r²SCAN + SOC gives n-type carriers in tetragonal Ag2BeSiSe4 (I-4, #82) a Seebeck coefficient at 600 K (doping 1e+18 per cm³) of -363 μV/K, a Seebeck coefficient at 600 K (doping 1e+19 per cm³) of -179 μV/K and a Seebeck coefficient at 600 K (doping 1e+20 per cm³) of -64 μV/K.
PBEsol predicts that tetragonal LaRhNiSnSb (P4/nmm, #129) has a density of states within about 0.2 eV of the Fermi level of 0.631 states/eV per atom.
r2SCAN gives rhombohedral Sc3Hf5N8 (R-3m, #166) a states at Fermi level with spin-orbit coupling of 0.23 per eV per atom and a cohesive energy with spin-orbit coupling of 7.09 eV/atom.
HSE06 predicts that tetragonal SrCa2Zn3 (P4/mmm, #123) has a lowest optical phonon at the zone centre (negative if imaginary) of 67.04 cm⁻¹.
r²SCAN with HSE06's shift predicts that non-crystalline Ge14As12Se74 (remark: a learned potential made the glass; this method failed a lab check: Tauc gap, between like materials) has a theoretical Tauc gap of 1.811 eV.
r²SCAN+U predicts that orthorhombic BiCr2SbO8 (Cmmm, #65) has an electrons per atom (filled shells, Bi 6s) of 1.0, a band centre from the valence band top (filled shells, Bi 6s) of -10.02 eV, an electrons per atom (filled shells, Bi 6p) of 1.1, a band centre from the valence band top (filled shells, Bi 6p) of -5.29 eV, an electrons per atom (filled shells, Cr 3d) of 4.0 and a band centre from the valence band top (filled shells, Cr 3d) of -2.28 eV.
r2SCAN predicts that tetragonal ZnP2 has an energy above hull of 0.0 meV/atom, a cohesive energy of 3.08 eV/atom and a density of 3.59 g/cm³. In experiments on it, the density is 3.51 g/cm³ (tetragonal).
r2SCAN gives orthorhombic La2YPd2AgIn3 (Amm2, #38) a states at the Fermi level of 0.58 per eV per atom.